Within PBEsol+SOC, EuHg (Pm-3m) (remark: other calculations of this phase find no net moment) is found to have a net magnetic moment of 6.91 μB/formula unit.
Within GGA-PBEsol, LaCrH6 (R-3m) is found to have a net magnetic moment of 0.00 μB per formula unit.
Zr2Zn2Sn (I41/amd) was studied in r²SCAN, where its net magnetic moment per formula unit equals 0.00 μB.
Within GGA-PBEsol, NaGdSe2 (R-3m) (remark: other calculations of this phase find no net moment) is found to have a magnetic moment of 7.0 μB/formula unit.
NiFe (P4/mmm) was studied in GGA-PBE, where its net moment equals 3.04 μB/formula unit.
LiFeN (Pmn2_1) was studied in LDA, where its total magnetic moment per formula unit equals 0.00 μB.
Within HSE, RbLaO2 (R-3m) is found to have a magnetic moment per formula unit of 0.00 μB.
SrCd2Sb2 (Pnma) was studied in r2SCAN+rVV10, where its total spin moment equals 0.00 μB/formula unit.
Within HSE, Mo3Co4Sn2 (P-3m1) (remark: another spin order may be lower) is found to have a net moment of 7.66 μB/formula unit.
WNiPt (P2_1/m) was studied in r²SCAN, where its total magnetic moment equals 0.00 μB/formula unit.
Within r2SCAN+U, LiNiRuO4 (P2/m) is found to have a total spin moment of 0.00 μB/formula unit.
L21 Zr2TiAl was studied in HSEsol, where its net magnetic moment per formula unit equals 2.66 μB.
Within r2SCAN+U, Ni2CrRuO6 (R-3) is found to have a total magnetic moment per formula unit of 4.0 μB.
Within r2SCAN+rVV10, PtSnSb2 (P-1) is found to have a magnetic moment of 0.00 μB per formula unit.
Within r2SCAN+rVV10, PtVTe4 (P2/m) is found to have a total spin moment of 0.00 μB per formula unit.
Within r2SCAN+U, FeOF (Cmcm) is found to have a magnetic moment of 0.00 μB/formula unit.
ZrNiSb (Pnma) was studied in r²SCAN, where its magnetic moment equals 0.00 μB/formula unit.
Within r2SCAN+rVV10, Ga2AlAsS3 (Cm) is found to have a magnetic moment per formula unit of 0.00 μB.
Within r2SCAN+D4, GeTaF9 (R-3) is found to have a net moment per formula unit of 0.00 μB.
MgC (P4/mmm) was studied in r2SCAN+rVV10, where its total magnetic moment equals 0.00 μB/formula unit.
Pd2GaAl (Fm-3m) was studied in GGA-PBEsol, where its net magnetic moment equals 0.00 μB/formula unit.
Within r2SCAN+rVV10, Ce2ReN3 (Immm) is found to have a magnetic moment per formula unit of 0.00 μB.
PdAgGe (P-62m) was studied in GGA-PBEsol, where its total spin moment equals 0.00 μB/formula unit.
Within optB86b-vdW, KTlO (C2/m) is found to have a magnetic moment of 0.00 μB/formula unit.